First-principles data

formula & space group & system & theory & MLIP ordering energy (MLIP-relaxed cells, no DFT relaxation) [meV/atom] \\
\hline
Ag$_{2}$CuAsS$_{4}$ & I-42m & pair: Ag Cu & a learned potential, in random cells that it relaxed and DFT didn't & 2 \\